Calculated properties

BeZn3S4 (No. 156) | PET-OMAD-S (machine-learned potential) | cell volume V (Z = 1) 143.8 Å³